Simulation summary

## platinum
r2SCAN, harmonic results
ratio of the lowest phonon gap's upper edge to its lower (1 if there is no gap) by r2SCAN: 1
root-mean-square displacement of Pt along one axis at 0 K by r2SCAN: 0.02982 Å
mean force constant of Pt by r2SCAN: 176 N/m
root-mean-square displacement of Pt along one axis at 298 K by r2SCAN: 0.075 Å